Crystal & System & Method & Mean tensile surface stress (τ$_{11}$ + τ$_{22}$)/2 [N/m] \\
\hline
fcc Cs & (100) facet, outermost layer half a layer of Cs, subsurface Cs & r2SCAN & 0.0 \\